r2SCAN+rVV10 gives YGeI (P-3m1) an E_form of -1.12 eV/atom.
r2SCAN gives Zr3CN2 (I4/mmm) a bulk modulus B of 252 GPa.